With rev-vdW-DF2, we obtain for AuS [Fm-3m] a formation energy of 0.07 eV per atom.
With r²SCAN, we obtain for PuPtPbO6 [#163] a calculated direct gap E_g,dir with spin-orbit coupling included of 1.01 eV.